Calculated properties

Fe2 Sn1 V1 [No. 225] | r²SCAN+D4 | cell volume V (16 atoms): 218.1 Å³
Cd1 Mg2 S3 [No. 8] | DFT (PBEsol) | cell volume V (Z = 2): 279.2 Å³
Ir2 V1 Zn1 [No. 123] | r2SCAN meta-GGA | cell volume V: 55.03 Å³ | number of atoms in the cell: 4
NbV4Au5 [P4/mmm] | DFT (PBEsol) | cell volume V (Z = 1): 152.4 Å³ | volume per atom: 15.24 Å³